First-principles data

Mn3Ge2Sb (space group P-6m2, No. 187)
functional: r2SCAN meta-GGA
total spin moment: 0.00 μB per formula unit

KLaHf2S6 (space group C2/m, No. 12)
functional: r2SCAN meta-GGA
total spin moment: 0.00 μB per formula unit

WSiO5 (space group Pna21, No. 33)
functional: r2SCAN meta-GGA
total spin moment: 0.00 μB per formula unit

IrSi3 (space group P63mc)
functional: vdW-DF-cx
total spin moment: 0.00 μB per formula unit

Co2Pa2O7 (space group Fd-3m, No. 227)
functional: r2SCAN+U
total spin moment: 0.00 μB per formula unit

Fe3Co3Pt2Ni2 (space group P4mm, No. 99)
functional: GGA-PBEsol
remark: another spin order may be lower
total spin moment: 15.50 μB per formula unit

BeO (space group Cmc21, No. 36)
functional: HSE06 hybrid DFT
total spin moment: 0.00 μB per formula unit

P-phase NaNbO3 (space group Pbcm)
functional: HSE06+D3
total spin moment: 0.00 μB per formula unit

Co5Pd3 (space group P4/mmm, No. 123)
functional: r2SCAN meta-GGA
total spin moment: 10.76 μB per formula unit

Ce2CuAuO2S2 (space group P21/m)
functional: r2SCAN meta-GGA
remark: another spin order may be lower
total spin moment: 1.37 μB per formula unit

Zr4CrN5 (space group Immm, No. 71)
functional: GGA-PBEsol
remark: another spin order may be lower
total spin moment: 2.49 μB per formula unit

NpAsTe (space group P4/nmm, No. 129)
functional: PBEsol+SOC
remark: other calculations of this phase find no net moment
total spin moment: 3.17 μB per formula unit

RbZn2Cl5 (space group P31m, No. 157)
functional: r2SCAN+rVV10
total spin moment: 0.00 μB per formula unit

ZnInAl4As5Te (space group Pmc21, No. 26)
functional: r2SCAN meta-GGA
total spin moment: 0.00 μB per formula unit

Tl4Hg3F4 (space group Pmm2, No. 25)
functional: optB86b-vdW
total spin moment: 0.00 μB per formula unit

Rb2KGaF6 (space group Fm-3m, No. 225)
functional: DFT-LDA
total spin moment: 0.00 μB per formula unit